r²SCAN run on AuAgNi₈ in P2/m finished: average distance from the Ni site to its 12 nearest neighbors = 2.558 Å